Simulation summary

According to r²SCAN, MgIrBi [F-43m, No. 216] has a magnetic moment of 0.00 μB per formula unit.
According to r²SCAN, Ta5Fe3 [P63/mcm, No. 193] has a magnetic moment of 0.03 μB per formula unit.
According to r²SCAN+rVV10, Pr2Tb3Ga4 [Pnma] (remark: 4f moments left out) has a magnetic moment of 0.00 μB per formula unit.
According to r²SCAN, AuCoF3 [R-3c] (remark: another spin order may be lower) has a magnetic moment of 3.01 μB per formula unit.